We ran HSE06+SOC on holes in Bi4Se3S3 (Pmc2_1) and found that its maximum power factor per unit relaxation time (PF/τ) at room temperature is 4.8 ×10¹⁰ W/(m K² s), its maximum power factor per unit relaxation time (PF/τ) at 600 K is 10 ×10¹⁰ W/(m K² s) and its maximum power factor per unit relaxation time (PF/τ) at 900 K is 20 ×10¹⁰ W/(m K² s).
We ran HSE06+SOC on electrons in the conduction band of MgHgS2 (P3m1) and found that its maximum power factor per unit relaxation time (PF/τ) at room temperature is 1.7 ×10¹⁰ W/(m K² s), its maximum power factor per unit relaxation time (PF/τ) at 600 K is 4.5 ×10¹⁰ W/(m K² s) and its maximum power factor per unit relaxation time (PF/τ) at 900 K is 8.1 ×10¹⁰ W/(m K² s).
When electrons in the conduction band of Mg2(PO4)Cl (Pna2_1) is calculated with r2SCAN+SOC, the maximum power factor per unit relaxation time (PF/τ) at room temperature is 2.7 ×10¹⁰ W/(m K² s), the maximum power factor per unit relaxation time (PF/τ) at 600 K is 7.6 ×10¹⁰ W/(m K² s) and the maximum power factor per unit relaxation time (PF/τ) at 900 K is 14 ×10¹⁰ W/(m K² s).
When electrons in the conduction band of Yb4Mg4Fe3H22 (P-43m) is calculated with HSE06+SOC, the maximum PF/τ at room temperature with a Seebeck coefficient of at least 100 μV/K in magnitude is 13 ×10¹⁰ W/(m K² s).
We ran HSE06+SOC on electrons in the conduction band of CaZn2F6 (C2/m) and found that its maximum power factor per unit relaxation time (PF/τ) at room temperature is 3.1 ×10¹⁰ W/(m K² s), its maximum power factor per unit relaxation time (PF/τ) at 600 K is 8.7 ×10¹⁰ W/(m K² s) and its maximum power factor per unit relaxation time (PF/τ) at 900 K is 16 ×10¹⁰ W/(m K² s).
When holes in chalcopyrite AgGaTe2 is calculated with r2SCAN+SOC (remark: The undoped crystal's own electrons and holes change the coefficient by 10 μV/K or more up to 10¹⁸ per cm³ at 900 K, and the second set's often at heavier doping and lower temperature too. Those values hang on the gap, and on giving electrons and holes the same relaxation time. r2SCAN usually makes a gap too narrow. HSE06 gives these bands a gap of 1.05 eV), the maximum PF/τ at room temperature with a Seebeck coefficient of at least 100 μV/K in magnitude is 4.7 ×10¹⁰ W/(m K² s).
When holes in ZnHfN2 (I-42d) is calculated with HSE06+SOC, the maximum power factor per unit relaxation time (PF/τ) at room temperature is 36 ×10¹⁰ W/(m K² s), the maximum power factor per unit relaxation time (PF/τ) at 600 K is 55 ×10¹⁰ W/(m K² s) and the maximum power factor per unit relaxation time (PF/τ) at 900 K is 59 ×10¹⁰ W/(m K² s).
When holes in C16H14K2N6O5 (C2) is calculated with HSE06+SOC (remark: The holes are so heavy that they may hop rather than move in bands, which the calculation assumes), the maximum power factor per unit relaxation time (PF/τ) at room temperature is 4.8 ×10¹⁰ W/(m K² s), the maximum power factor per unit relaxation time (PF/τ) at 600 K is 7.5 ×10¹⁰ W/(m K² s) and the maximum power factor per unit relaxation time (PF/τ) at 900 K is 8.4 ×10¹⁰ W/(m K² s).
We ran HSE06+SOC on holes in Ru2ZrSi (Fm-3m) and found that its maximum power factor per unit relaxation time (PF/τ) at room temperature is 4.2 ×10¹⁰ W/(m K² s), its maximum power factor per unit relaxation time (PF/τ) at 600 K is 13 ×10¹⁰ W/(m K² s) and its maximum power factor per unit relaxation time (PF/τ) at 900 K is 26 ×10¹⁰ W/(m K² s).
We ran HSE06+SOC on holes in Li2AlO(BO3) (P21/c) (remark: The holes are so heavy that they may hop rather than move in bands, which the calculation assumes) and found that its maximum power factor per unit relaxation time (PF/τ) at room temperature is 13 ×10¹⁰ W/(m K² s), its maximum power factor per unit relaxation time (PF/τ) at 600 K is 11 ×10¹⁰ W/(m K² s) and its maximum power factor per unit relaxation time (PF/τ) at 900 K is 9.5 ×10¹⁰ W/(m K² s).
We ran HSE06+SOC on electrons in the conduction band of CdZn4O5 (I-4m2) and found that its maximum power factor per unit relaxation time (PF/τ) at room temperature is 2.0 ×10¹⁰ W/(m K² s), its maximum power factor per unit relaxation time (PF/τ) at 600 K is 5.3 ×10¹⁰ W/(m K² s) and its maximum power factor per unit relaxation time (PF/τ) at 900 K is 9.4 ×10¹⁰ W/(m K² s).
We ran r2SCAN+SOC on electrons in NaZnAs (P4/nmm) (remark: The undoped crystal's own electrons and holes change the coefficient by 10 μV/K or more up to 10¹⁸ per cm³ at 900 K, and the second set's often at heavier doping and lower temperature too. Those values hang on the gap, and on giving electrons and holes the same relaxation time. r2SCAN usually makes a gap too narrow) and found that its maximum PF/τ at room temperature with a Seebeck coefficient of at least 100 μV/K in magnitude is 6.9 ×10¹⁰ W/(m K² s), its maximum PF/τ at 600 K with a Seebeck coefficient of at least 100 μV/K in magnitude is 16 ×10¹⁰ W/(m K² s) and its maximum PF/τ at 900 K with a Seebeck coefficient of at least 100 μV/K in magnitude is 54 ×10¹⁰ W/(m K² s).
We ran r2SCAN+SOC on electrons in the conduction band of calcite-type ScBO3 (R-3c) and found that its maximum power factor per unit relaxation time (PF/τ) at room temperature is 15 ×10¹⁰ W/(m K² s), its maximum power factor per unit relaxation time (PF/τ) at 600 K is 36 ×10¹⁰ W/(m K² s) and its maximum power factor per unit relaxation time (PF/τ) at 900 K is 51 ×10¹⁰ W/(m K² s).
We ran r2SCAN+SOC on holes in K3BaCu7S6 (C2/m) (remark: The undoped crystal's own electrons and holes change the coefficient by 10 μV/K or more up to 10¹⁸ per cm³ at 300 K, up to 10¹⁹ at 600 K and up to 10²⁰ at 900 K, and the second set's often at heavier doping and lower temperature too. Those values, of which some even have their sign reversed, hang on the gap, and on giving electrons and holes the same relaxation time. r2SCAN usually makes a gap too narrow. HSE06 gives these bands a gap of 1.12 eV) and found that its maximum power factor per unit relaxation time (PF/τ) at room temperature is 8.4 ×10¹⁰ W/(m K² s), its maximum power factor per unit relaxation time (PF/τ) at 600 K is 19 ×10¹⁰ W/(m K² s) and its maximum power factor per unit relaxation time (PF/τ) at 900 K is 25 ×10¹⁰ W/(m K² s).
When electrons in the conduction band of La2YScO6 (P2_1/c) is calculated with r2SCAN+SOC, the maximum power factor per unit relaxation time (PF/τ) at room temperature is 5.6 ×10¹⁰ W/(m K² s) and the maximum power factor per unit relaxation time (PF/τ) at 600 K is 12 ×10¹⁰ W/(m K² s).
When electrons in the conduction band of Mg2ZnP2 (P3m1) is calculated with HSE06+SOC, the maximum PF/τ at room temperature with a Seebeck coefficient of at least 100 μV/K in magnitude is 14 ×10¹⁰ W/(m K² s) and the maximum PF/τ at 600 K with a Seebeck coefficient of at least 100 μV/K in magnitude is 50 ×10¹⁰ W/(m K² s).